First-principles data

In2Ti2O7 (C2/m), Sn on In's site, in the growth that favours it most by r2SCAN with HSE06 band edges (remark: further charges may be stable) => formation energy with Fermi level in mid gap -0.65 eV
Cu2HgSiTe3S (Cm, no. 8), Co_Cu center, growth conditions giving the lowest defect formation energy by r2SCAN+rVV10 with HSE06 band edges (remark: further charges may be stable) => formation energy with Fermi level in mid gap 1.16 eV
Cd3In2F8 (C2/m, no. 12) by r2SCAN+rVV10 => volume 18.9 Å³/atom
YTiCo11 (Imm2, no. 44) by r2SCAN => formation energy -0.10 eV/atom